Simulation summary

LaPdSi in Fdd2, orthorhombic | r²SCAN | unit cell volume (Z = 8) 537.6 Å³
Co2Ni4B in C2/m | r²SCAN | cell volume V 275.2 Å³ | number of atoms in the cell 28
InBP2 in P-4m2, tetragonal | GGA-PBE | volume of the conventional unit cell (Z = 1) 72.28 Å³
Pd4Pt in Fmmm, orthorhombic | PET-OMat-S (machine-learned potential) | conventional cell volume (20 atoms) 306.9 Å³